Ni4Fe3Hf2 (space group C2/m)
functional: optPBE-vdW
remark: doubtful: it includes the strain energy of another functional's geometry
enthalpy of formation: -0.34 eV atom⁻¹

SnRu3CaGe (space group P-6m2)
functional: GGA-PBEsol
enthalpy of formation: -0.08 eV atom⁻¹

Sr2PbPuO6 (space group P21/c)
functional: r²SCAN
enthalpy of formation: -2.65 eV atom⁻¹

Hf3TaAl2C2 (space group P-3m1)
functional: GGA-PBEsol
enthalpy of formation: -0.70 eV atom⁻¹

RbTlUO4 (space group I4mm)
functional: r²SCAN
enthalpy of formation: -2.56 eV atom⁻¹

Ir3TaY2 (space group P6_3/mmc)
functional: r²SCAN
enthalpy of formation: -0.91 eV atom⁻¹

Hg4Cu4As3P (space group I4mm)
functional: GGA-PBEsol
enthalpy of formation: 0.12 eV atom⁻¹

MoGa2BaS6 (space group P6_3/mcm)
functional: r²SCAN
enthalpy of formation: -1.01 eV atom⁻¹